Computed values

We ran r²SCAN+rVV10 on Ba6IrO2 (C2/m) and found that its closest Ba–O contact distance is 2.46 angstrom and its closest Ba–Ir contact distance is 3.00 angstrom.